DFT results

## monoclinic Eu(TeO3)I (space group P2_1/c)
r2SCAN+rVV10 results
conventional cell volume (Z = 4): 484.6 Å³